trigonal AuLi2Mg3 in P-3m1 by PBEsol → unit cell volume (Z = 1) 106.7 Å³